At the r2SCAN shifted to the HSE06 gap level, monoclinic lithium neptunium oxide Li5NpO6 [#12] shows a 589 nm refractive index for polarization 34° off the c-axis of 2.11, a b-axis refractive index at 589 nm of 2.13 and an index of refraction at 589 nm along a principal axis tilted 15° from a of 2.14.
At the r2SCAN+U shifted to the HSE06 gap level, MgV3O8 [C2/c] shows a 589 nm refractive index for polarization 31° off the c-axis of 2.16, an index of refraction at 589 nm along a principal axis tilted 42° from a of 2.18 and a b-axis refractive index at 589 nm of 2.22.